DFT results

- Cu₂NiSiO₅ [C2/m], at 300 kelvin: r2SCAN+U lattice thermal conductivity (a) 5.2 W/(m K), lattice thermal conductivity (b) 4.4 W/(m K), lattice thermal conductivity (c) 7.7 W/(m K)
- hexagonal Gd2O2S [P-3m1], at 300 K: r2SCAN lattice thermal conductivity 14 W/(m K), isotopically pure lattice thermal conductivity 15 W/(m K), lattice thermal conductivity in 100 nm grains 7.8 W/(m K), lattice thermal diffusivity 6.9 mm²/s, isochoric heat capacity 2.08 MJ/(m³ K), heat capacity weighted anharmonic linewidth percent of frequency 1.2
- Ag₄SiO₄ [P4₂/n], at 300 kelvin: r2SCAN lattice thermal conductivity 1.0 W/(m K), isotopically pure lattice thermal conductivity 1.0 W/(m K), lattice thermal conductivity in 100 nm grains 0.95 W/(m K), lattice thermal diffusivity 0.45 mm²/s, isochoric heat capacity 2.25 MJ/(m³ K)
- GdPS4 [I41/acd], at 300 K: r2SCAN lattice thermal conductivity (a) 1.7 W/(m K), lattice thermal conductivity (b) 1.7 W/(m K), lattice thermal conductivity (c) 1.9 W/(m K)
- K₂Mg(H₂P₂O₇)₂·2H₂O [P-1], at 300 kelvin: r2SCAN lattice thermal conductivity 1.2 W/(m K), isotopically pure lattice thermal conductivity 1.2 W/(m K), lattice thermal conductivity in 100 nm grains 1.1 W/(m K), isochoric heat capacity 1.97 MJ/(m³ K)
- Cr₄GeSe₈ [F-43m], at 300 kelvin: r2SCAN (remark: metallic, and in good metals electrons carry most of the heat; the lattice part leaves out scattering by electrons, so may be too high) lattice thermal conductivity 7.6 W/(m K), isotopically pure lattice thermal conductivity 7.7 W/(m K), lattice thermal conductivity in 100 nm grains 3.4 W/(m K), lattice thermal diffusivity 4.3 mm²/s, isochoric heat capacity 1.75 MJ/(m³ K), heat capacity weighted anharmonic linewidth percent of frequency 0.84
- monoclinic TaS3 [P21/m], at 300 K: r2SCAN+rVV10 (remark: metallic, and in good metals electrons carry most of the heat; the lattice part leaves out scattering by electrons, so may be too high) lattice thermal conductivity 7.2 W/(m K), isotopically pure lattice thermal conductivity 7.3 W/(m K), lattice thermal conductivity in 100 nm grains 4.5 W/(m K), lattice thermal diffusivity 3.7 mm²/s, isochoric heat capacity 1.93 MJ/(m³ K), heat capacity weighted anharmonic linewidth percent of frequency 0.92
- GdS₂ [P2₁/c], at 300 kelvin: r2SCAN lattice thermal conductivity 2.8 W/(m K), isotopically pure lattice thermal conductivity 2.9 W/(m K), lattice thermal conductivity in 100 nm grains 2.1 W/(m K), lattice thermal diffusivity 1.5 mm²/s, isochoric heat capacity 1.84 MJ/(m³ K), heat capacity weighted anharmonic linewidth percent of frequency 1.9